Formula & Space group & Functional & Remark & Result \\
\hline
Ga4P3As & R3m & GFN1-xTB (tight binding) & - & cell volume V (hexagonal axes) 548.0 Å³; number of formula units Z 3 \\
Pt3Ti2 & Cmcm & r²SCAN & - & unit cell volume 311.8 Å³; number of atoms in the cell 20 \\
rock-salt GeSe & Fm-3m & rSCAN & - & cell volume (Z = 4) 176.6 Å³ \\
rock-salt ThN & Fm-3m & revTPSS & - & unit cell volume 137.0 Å³; number of formula units Z 4 \\
InSe & P-3m1 & r2SCAN+rVV10 & - & conventional cell volume (4 atoms) 117.9 Å³; volume per atom 29.48 Å³ \\
AgZnPd4Ca4 & C2/m & optPBE-vdW & - & volume of the conventional unit cell 441.8 Å³; number of formula units Z 2 \\
Mo2ZrHfC4 & C2/m & MACE-MPA-0 (machine-learned potential) & - & cell volume V (16 atoms) 183.1 Å³ \\
SnPbSe2 & Pmm2 & CHGNet 0.3.0 (machine-learned potential) & doubtful & unit-cell volume 115.5 Å³; number of formula units Z 1; volume per atom 28.87 Å³ \\
Al5NiTaTi & P4/mmm & HSE06 & doubtful & cell volume (Z = 1) 122.1 Å³ \\
BaO2 & Immm & PBEsol & - & volume of the unit cell (Z = 2) 106.7 Å³ \\
MoCrO3 & R-3c & PET-OMat-S (machine-learned potential) & - & volume of the conventional unit cell (hexagonal axes) 357.5 Å³; number of atoms in the cell 30 \\
PbAgRbCl6 & P312 & r2SCAN+rVV10 & - & volume of the unit cell (9 atoms) 284.4 Å³; volume per atom 31.60 Å³ \\
FeNaP & P4/nmm & PBEsol & - & unit cell volume 94.26 Å³; number of atoms in the cell 6 \\
L11 CuPt & R-3m & WC & - & cell volume (hexagonal axes) 80.68 Å³; number of atoms in the cell 6; volume per atom 13.45 Å³ \\
B2 CuPd & Pm-3m & revPBE & - & conventional cell volume 28.13 Å³; number of formula units Z 1 \\
CsHoS2 & R-3m & PET-OMat-S+D3(BJ) (machine-learned potential) & not the ground state & cell volume V (hexagonal axes, Z = 3) 336.6 Å³; volume per atom 28.05 Å³ \\
Al2CuIr & P63mc & HSE12s & - & cell volume V (8 atoms) 116.6 Å³; volume per atom 14.58 Å³ \\
ZrBr4 & P2/c & rev-vdW-DF2 & - & unit-cell volume (10 atoms) 322.9 Å³; volume per atom 32.29 Å³ \\
Rh3MnTi4 & P4/mmm & PBEsol & - & unit cell volume (Z = 1) 111.6 Å³; volume per atom 13.95 Å³ \\
K2O2 & Cmce & PBE+D3 & - & cell volume 302.2 Å³; number of formula units Z 4 \\
Al2Rb2Se3S & Pm & r²SCAN & - & volume of the conventional unit cell 275.5 Å³; number of atoms in the cell 8 \\
Sn2Ta2S7Se & P3m1 & r2SCAN+rVV10 & - & unit-cell volume 259.3 Å³; number of formula units Z 1 \\
Heusler MnFe2Al & Fm-3m & CHGNet 0.3.0 (machine-learned potential) & not the ground state & conventional cell volume (16 atoms) 181.5 Å³; volume per atom 11.35 Å³ \\
GdInSe2 & R-3m & r2SCAN+rVV10 & - & volume of the conventional unit cell (hexagonal axes) 342.5 Å³; number of atoms in the cell 12 \\
Zn3SSe2 & Imm2 & Stillinger-Weber (force field) & - & volume of the unit cell (Z = 2) 262.6 Å³ \\
Sn2Au2CuMn3 & Amm2 & PET-OMat-S (machine-learned potential) & - & volume of the unit cell (16 atoms) 272.2 Å³ \\
NiCo2Si6 & P-3m1 & MACE-MPA-0 (machine-learned potential) & - & volume of the unit cell 117.7 Å³; number of atoms in the cell 9 \\
Mo5W6Nb & Immm & PET-OMAD-S (machine-learned potential) & - & volume of the conventional unit cell 376.1 Å³; number of formula units Z 2 \\
AlGa2InP4 & Pmm2 & PET-MAD-S 1.6 (machine-learned potential) & - & volume of the unit cell 172.7 Å³; number of atoms in the cell 8 \\
MgSrLi2F6 & P1 & HSE06 & - & unit cell volume (10 atoms) 129.1 Å³ \\
MoTiPdS6 & Cm & r2SCAN+rVV10 & - & unit-cell volume 330.8 Å³; number of atoms in the cell 18; volume per atom 18.38 Å³ \\
MgCu2-type Al2Ce & - & PBEsol, at 300 K with vibrations, on the crystal relaxed again in that & - & unit-cell volume (24 atoms) 492.7 Å³; volume per atom 20.53 Å³ \\